Simulation summary

- ZrAgPdAu [Pmmm]: HSE unit cell volume (4 atoms) 72.13 Å³, volume per atom 18.03 Å³
- ScHgCsCl6 [#149]: GGA-PBEsol unit-cell volume (9 atoms) 297.8 Å³
- TaCs2SbTe2 [#63]: GGA-PBE cell volume 1277 Å³, number of atoms in the cell 24
- MgCd3Te4 [Amm2]: r²SCAN+rVV10 unit cell volume 548.5 Å³, number of formula units Z 2
- Sn3GeO8 [C2/m]: PET-OMat-S (machine-learned potential) unit cell volume 284.9 Å³, number of atoms in the cell 24
- AgMo4GeC2 [#187]: rev-vdW-DF2 cell volume V 111.3 Å³, number of atoms in the cell 8
- VHfSi [#129]: r²SCAN unit cell volume (Z = 2) 95.04 Å³
- Pd2CuAg [C2/m]: EAM (force field) unit cell volume (8 atoms) 117.4 Å³
- SnZn3Cs2P4 [#72]: r²SCAN volume of the unit cell 1024 Å³, number of formula units Z 4
- MgHg2Se2Te [#71]: PET-MAD-S 1.6 (machine-learned potential) unit cell volume (12 atoms) 295.8 Å³, volume per atom 24.65 Å³
- CrV2B6 [#191]: GGA-PBEsol volume of the conventional unit cell (9 atoms) 68.37 Å³
- Ga4Sc2O9 [#12]: r²SCAN volume of the unit cell (Z = 4) 681.6 Å³, volume per atom 11.36 Å³